According to r2SCAN with spin–orbit coupling, holes in TbCu4In [F-43m] (remark: The undoped crystal's own electrons and holes change the coefficient by 10 μV/K or more up to 10²⁰ per cm³ at 300 K, up to 10²¹ at 600 K and up to 10²¹ at 900 K, and the second set's often at heavier doping and lower temperature too. Those values hang on the overlap, and on giving electrons and holes the same relaxation time. r2SCAN can close a real gap. In the DFT code and without spin-orbit coupling, HSE06 gives these bands no gap) has a Seebeck coefficient α for a doping density of 1e+18/cm³ at 300 K of 12 uV/K, a Seebeck coefficient α for a doping density of 1e+19/cm³ at 300 K of 15 uV/K, a Seebeck coefficient α for a doping density of 1e+20/cm³ at 300 K of 38 uV/K and a Seebeck coefficient α for a doping density of 1e+21/cm³ at 300 K of 58 uV/K.